r²SCAN gives AgTe₃ in P2₁/c, no. 14 a unit cell volume of 543.7 Å³ and a number of formula units Z of 4. PET-OMat-S (machine-learned potential) gives Li₂CP₂ in Fmmm, no. 69 a unit cell volume of 483.4 Å³ and a number of atoms in the cell of 20. r2SCAN+rVV10 predicts that C₁₅H₁₆N₂OS in P2₁, no. 4 has a unit cell volume (Z = 2) of 646.8 Å³. MACE-MPA-0 (machine-learned potential) gives Ru3Co2Ni2 in R-3m a conventional cell volume (hexagonal axes) of 260.7 Å³, a number of atoms in the cell of 21 and a volume per atom of 12.41 Å³. PET-MAD-S 1.6 (machine-learned potential) predicts that cubic HfSrO₃ has a volume of the conventional unit cell (5 atoms) of 69.70 Å³. HSE06 predicts that RbLiGa2S4 in I-4 has a unit cell volume of 384.5 Å³ and a number of formula units Z of 2. r2SCAN+rVV10 gives TiBr₂Cl₄ in P1, no. 1 a unit cell volume (7 atoms) of 217.3 Å³. PBEsol predicts that MnMg₄N₄ in P4̄3m, no. 215 has a unit-cell volume of 109.6 Å³ and a number of formula units Z of 1.